SrAu10In (Pmmm) was studied in r2SCAN meta-GGA, where its resistivity times mean free path along worst axis equals 21.4 ×10⁻¹⁶ Ω m².
Within HSE06 hybrid DFT, Fe<sub>Si</sub> in a-Na–Si–O (22.2 at.% Na, 22.2 at.% Si and 55.6 at.% O) (remark: this method missed its lab check; a learned potential made the glass; HSE06 spreads holes too much in silica) is found to have a standard deviation over sites of the vertical level above valence band (charge +1 to 0) of 0.90 eV, a standard deviation over sites of the vertical level above valence band (charge 0 to -1) of 0.66 eV, a standard deviation over sites of the vertical level above valence band (charge -1 to 0) of 0.63 eV and a standard deviation over sites of the vertical level above valence band (charge -2 to -1) of 0.20 eV.